First-principles data

strontium cobalt nitride (Sr5Co2N4) (#130); DFT (r2SCAN); band gap pressure coefficient: 11.0 meV/GPa; calculated band gap volume deformation potential: -0.64 eV; calculated dE_g^dir/d ln V: -0.66 eV; logarithmic volume derivative of the magnetic moment: 0.21; bulk modulus of elasticity: 57.9 GPa